Computed values

| Formula | Space group | Theory | Distance to the next valence band [eV] |
|---|---|---|---|
| zinc-blende InAs | F-43m | r2SCAN+rVV10 | 0.00 |
| monoclinic C₁₈H₁₃BrO₂S | P2₁ | r2SCAN+rVV10 | 0.00 |
| tetragonal Ag₄Se₄Zr | I-42m | r2SCAN+rVV10 | 0.02 |
| tetragonal ordered AgIn₀.₅Ga₀.₅Te₂ | I-42m | r2SCAN+rVV10 | 0.00 |
| cubic GeIrMnTi | F-43m | r²SCAN | 0.00 |
| BaCO3 | C2/c | r²SCAN | 0.21 |
| RbK5O3 | C2/m | r2SCAN+rVV10 | 0.00 |
| trigonal AsCl₆MgRb | P312 | r2SCAN+rVV10 | 0.89 |
| orthorhombic B₂Ca₃O₆ | Pnnm | r²SCAN | 0.00 |
| triclinic Ba₂MoO₅ | P1 | r²SCAN | 0.00 |
| triclinic CuH₃Na | P-1 | r²SCAN | 0.13 |
| monoclinic AcNa₃Nd₂Te₆ | C2/m | r2SCAN+rVV10 | 0.00 |
| trigonal AsBaGa | P3m1 | r2SCAN+rVV10 | 1.56 |
| triclinic C₁₃H₁₅NO₂ | P-1 | r2SCAN+rVV10 | 0.05 |
| monoclinic InKO | C2/m | r2SCAN+rVV10 | 1.09 |
| monoclinic AsCdPSn | Cc | r2SCAN+rVV10 | 0.06 |
| hexagonal ordered CaAs₀.₅P₀.₅ | P-6m2 | r2SCAN+rVV10 | 0.00 |
| monoclinic Rb₃ScTe₆Y₂ | C2/m | r2SCAN+rVV10 | 0.00 |
| orthorhombic NbNi₂ScSn₂ | Pmn2₁ | r²SCAN | 0.03 |
| monoclinic Cd₂Cl₂P | P2₁/c | r²SCAN | 0.61 |
| monoclinic Cu₂Li₂S₄Zr | C2/m | r²SCAN | 0.14 |
| orthorhombic Cs₃I₄NO₃Zn | Pnma | r2SCAN+rVV10 | 0.00 |
| orthorhombic BrF | P2₁2₁2₁ | r2SCAN+rVV10 | 0.00 |
| tetragonal AgLi₂SbSe₄ | I-4 | r2SCAN+rVV10 | 0.00 |